## LiBa2LuH4O2 (space group P4/mmm)
DFT-r2SCAN results
net moment per formula unit: 0.00 μB

## CrTaC2 (space group R-3m, No. 166)
PW91 results
remark: another spin order may be lower
net magnetic moment: 1.81 μB per formula unit

## Li4BaSrTe4 (space group P-3m1, No. 164)
HSEsol results
magnetic moment: 0.00 μB/formula unit

## Li2Cr2O7 (space group C2, No. 5)
r2SCAN+rVV10 results
net moment: 0.00 μB per formula unit